Computed values

DFT (PBEsol) gives calcium replacing scandium (Ca(Sc)) in rhombohedral ScIn3O6 [R3] (1 of 4 replaced) a net spin magnetic moment per cell of 0.997 μ_B and a largest atomic spin magnetic moment of 0.064 μ_B. DFT (PBE) gives N substituting for O (site 3 of 3) in Ta2O5 [Pmmn] (5% N) (remark: doubtful) a net spin magnetic moment per cell of 1 μ_B and a largest atomic spin magnetic moment of 0.672 μ_B. DFT (PBEsol) predicts that a neutral Bi vacancy in rhombohedral BiFeO3 [R3c] (30-atom cell) has a net spin magnetic moment per cell of 0.999 μ_B and a largest atomic spin magnetic moment of 3.589 μ_B. DFT (PBE) gives chlorine replacing selenium (Cl(Se)) in hexagonal W2S3Se [P-6m2] (x_Cl = 25%) (remark: doubtful) a net spin magnetic moment per cell of 0.185 μ_B and a largest atomic spin magnetic moment of 0.157 μ_B. r2SCAN+rVV10 gives a neutral sulfur vacancy (V(S)) in monoclinic CoC2N2S2 [C2/m] (28-atom supercell) a net spin magnetic moment per cell of 4 μ_B and a largest atomic spin magnetic moment of 0.887 μ_B. DFT (PBE) gives antimony replacing germanium (Sb(Ge)) in hexagonal Ge3Si3N8 [P-6] (x_Sb = 16.7%) (remark: doubtful) a net spin magnetic moment per cell of 0.333 μ_B and a largest atomic spin magnetic moment of 0.064 μ_B. DFT (PBEsol) predicts that arsenic replacing oxygen (As(O)) (site 1 of 3) in orthorhombic Mg3Zn2O5 [Immm] (x_As = 20%) (remark: doubtful) has a net spin magnetic moment per cell of 0.111 μ_B and a largest atomic spin magnetic moment of 0.054 μ_B. PBE+U predicts that N substituting for O in Sr2TiMnO6 [Fm-3m] (1 in 24) (remark: not the ground state) has a net spin magnetic moment per cell of 11 μ_B and a largest atomic spin magnetic moment of 2.722 μ_B. PBEsol+D3(BJ) gives mercury replacing gallium (Hg(Ga)) in β-GaS [P63/mmc] (x_Hg = 25%) (remark: doubtful) a net spin magnetic moment per cell of 0.165 μ_B and a largest atomic spin magnetic moment of 0.091 μ_B. DFT (PBE) gives vanadium replacing titanium in rhombohedral SrTiO3 [R3m] (x_V = 14.3%) (remark: doubtful) a net spin magnetic moment per cell of 1 μ_B. DFT (PBEsol) predicts that iron replacing germanium (Fe(Ge)) in trigonal ZnGeN2 [P3m1] (1 of 9 replaced) (remark: doubtful: the moment doesn't fit the electron count, so bands are partly filled on this k-mesh) has a net spin magnetic moment per cell of 4.267 μ_B and a largest atomic spin magnetic moment of 3.513 μ_B. WC gives indium replacing silicon (In(Si)) (site 4 of 8) in orthorhombic GeSi15 [Amm2] (1 of 30 replaced) (remark: doubtful) a net spin magnetic moment per cell of 0.120 μ_B and a largest atomic spin magnetic moment of 0.023 μ_B.